DFT results

Crystal; Space group; System; Method; Phonon-limited resistivity at 77 K from the Ziman formula (r2SCAN, including any spin-orbit correction) [uOhm cm]
BaPtIn3; I4mm; -; the Boltzmann equation for a metal (r²SCAN, scaled by Ziman's formula, with PBEsol's spin-orbit correction); 5.30
RhIr3O8; Cmmm; spin-orbit: if heavy; the Boltzmann equation for a metal (r²SCAN, scaled by Ziman's formula, with PBEsol's spin-orbit correction); 1.17